| Compound | Space group | Method | Result |
|---|---|---|---|
| monoclinic tungsten sulfide selenide (WSeS) | C2/m, No. 12 | r2SCAN+D3(BJ)-ATM | unit cell volume (24 atoms) 470.4 Å³; volume per atom 19.60 Å³ |
| cubic CsMoF$_3$ | Pm$\bar{3}$m, No. 221 | PBE | unit cell volume (Z = 1) 94.62 Å³ |
| hexagonal lanthanum aluminum oxide (LaAlO$_3$) | P6$_3$/mmc, No. 194 | HSE06 | volume of the conventional unit cell (10 atoms) 134.8 Å³; volume per atom 13.48 Å³ |
| SrIn2Se4 | I422 | PBEsol | conventional cell volume (14 atoms) 395.7 Å³ |
| tetragonal Na$_2$IBr | P4/mmm, No. 123 | PBEsol | volume of the conventional unit cell 119.1 Å³; number of formula units Z 1 |
| tetragonal MgHgTe$_2$ | P4/mmm, No. 123 | PBEsol | cell volume V 106.6 Å³; number of formula units Z 1; volume per atom 26.64 Å³ |
| beta-aluminium hydride | - | PET-OMat-S (machine-learned potential) | conventional cell volume (Z = 16) 748.4 Å³; volume per atom 11.69 Å³ |
| tetragonal BaMg$_4$GeSi$_2$ | P4/mmm, No. 123 | HSE06 | volume of the unit cell 183.4 Å³; number of formula units Z 1 |
| rhombohedral SrCa$_2$Ga$_3$Ge$_3$H$_3$ | R3, No. 146 | PBEsol | cell volume (hexagonal axes) 630.1 Å³; number of atoms in the cell 36; volume per atom 17.50 Å³ |
| CsRbPdCl4 | Pmmm | PBEsol | cell volume V (7 atoms) 236.9 Å³; volume per atom 33.85 Å³ |
| ilmenite-type zinc metagermanate | R$\bar{3}$, No. 148 | optB86b-vdW | unit cell volume (hexagonal axes) 301.8 Å³; number of formula units Z 6 |
| hexagonal tantalum(III) nitride (TaN) | P6$_3$/mmc, No. 194 | LDA | conventional cell volume 41.60 Å³; number of formula units Z 2; volume per atom 10.40 Å³ |
| orthorhombic Ga$_3$AlNP$_3$ | Pmm2, No. 25 | r2SCAN | cell volume V (8 atoms) 142.4 Å³ |
| tetragonal PbZnPF | P4/nmm, No. 129 | PBEsol | unit cell volume (Z = 2) 141.8 Å³ |
| tetragonal bismuth oxyselenide (Bi$_2$O$_2$Se) | I4/mmm, No. 139 | optB88-vdW | volume of the unit cell (10 atoms) 190.2 Å³; volume per atom 19.02 Å³ |
| orthorhombic PbSnCl$_2$F$_2$ | Pmn2$_1$, No. 31 | r2SCAN+rVV10 | volume of the conventional unit cell (Z = 2) 244.6 Å³ |